Formula	Space group	Theory	Volume-specific absorption cross-section σ_abs/V of a small sphere in H₂O (400–700 nm) [μm²/μm³]	Volume-specific absorption cross-section σ_abs/V of a small sphere in H₂O (700–1350 nm) [μm²/μm³]
AgAuNb2S4	P-3m1	r²SCAN	9.6	2.9
BaTeSe	Imm2	r2SCAN+rVV10	14	5.7
hexagonal Bi2Ti7	P-62m, hexagonal	r²SCAN	13	4.2
tetragonal BaIn3Ni	I4mm, tetragonal	r²SCAN	19	6.3
orthorhombic MoPV	Pnma, orthorhombic	r²SCAN	12	3.4
orthorhombic AlIn2Pd8	Immm, orthorhombic	r²SCAN	22	4.7
cubic AcCaGaZn	F-43m, cubic	r²SCAN	14	5.6
cubic Cu7Pt	Fm-3m, cubic	r²SCAN	21	3.3
monoclinic GaGe3Sr	P21/m, monoclinic	r²SCAN	10	5.3
orthorhombic CHf3Si	Cmcm, orthorhombic	r²SCAN	14	7.2
orthorhombic Ag4Ga4La3	Immm, orthorhombic	r²SCAN	25	7.4
hexagonal Ba2Mg6Sn3	P-62m, hexagonal	r²SCAN	12	3.9
tetragonal CInMgSc2	P4/mmm, tetragonal	r²SCAN	16	9.1
tetragonal CoSi3Tb	I4mm, tetragonal	r²SCAN	12	4.0
rhombohedral S4Sn3	R-3m, rhombohedral	r2SCAN+rVV10	6.3	14
hexagonal Ir12Sc2Si7	P-6, hexagonal	r²SCAN	12	3.3